DFT results

| formula | symmetry | case | functional | remark | result |
|---|---|---|---|---|---|
| Mg3BN3 | P4/mmm | interstitial N | r²SCAN with HSE06 band edges | - | number of unpaired electrons in the -2 charge state 1; number of unpaired electrons in the -3 charge state 0.00 |
| InSbS4 | I-4 | - | AFQMC on cohesion (with the RPA's size correction) | - | auxiliary-field QMC cohesive energy E$_{coh}$ 3.23 eV/atom; proportion of the cohesion energy arising from correlation effects 51.9 % |
| melt-quenched amorphous Sn$_{0.56}$Zn$_{0.25}$In$_{0.19}$O$_{1.66}$ | - | - | r²SCAN+rVV10 | a learned potential made the glass | density 6.527 g/cm^3; Young's modulus (Y) 119.597 GPa; average cation CN 5.487; average distance between bonded atoms 2.074 angstrom; ΔE$_{form}$ -1.732 eV/atom |
| tetragonal AuCuNbTi | P4mm, #99 | - | r²SCAN | - | average volume per atom 15.9 Å³/atom |
| α-zinc borate phosphate | - | - | r²SCAN | - | elastic tensor component C$_{46}$ 10.8 GPa |
| tetragonal IrKP | P4/nmm, #129 | - | r²SCAN+rVV10 | - | CIELAB lightness 56; redness (a*) 1; CIELAB yellow-blue coordinate b* -15; metric chroma C*$_{ab}$ 15 |
| Nb$_{2}$Sn$_{2}$O$_{7}$ pyrochlore | - | - | r²SCAN | - | density-of-states mass of conduction electrons 1.6 m0; 300 K effective density of conduction-band states N$_{C}$ 5e+19 cm⁻³; energy separation between the two lowest conduction bands 0.00 eV; effective mass (holes) 4.6 m0; valence band DOS mass 11 m0; valence-band effective DOS at room temperature 9.4e+20 cm⁻³ |
| Cu2In2SeSTe2 | C2 | - | vdW-DF3-opt1 | - | average volume per atom 26.1 Å³/atom |
| orthorhombic TiCu$_{3}$Te$_{2}$S$_{2}$ | Cmm2, #35 | - | r²SCAN | - | formation enthalpy -0.58 eV/atom |
| ScGaAl2N4 | Pmm2 | +1.5% biaxial strain in the (001) plane | LDA | - | computed min. direct gap 2.666 eV |
| Sr2PtAuIn4 | Amm2 | - | r²SCAN | - | plasma frequency ω$_{p}$ 4.36 eV; r.m.s. Fermi speed 6.86 ×10⁵ m/s; ρ$_{0λ}$ product 19.0 ×10⁻¹⁶ Ω m²; ħω_p,min 3.74 eV; maximum plasma frequency 4.72 eV; ρλ product along the best axis 17.3 ×10⁻¹⁶ Ω m² |
| orthorhombic AlGaN$_{2}$ | Pmc2$_{1}$, #26 | N self-interstitial | HSE06 | further charges may be stable | (−/0) acceptor level above the valence band 2.84 eV; (−/0) acceptor level below the conduction band 1.53 eV |